## CdBi2 (I4122)
r2SCAN+rVV10 results
unit cell volume (Z = 4): 407.6 Å³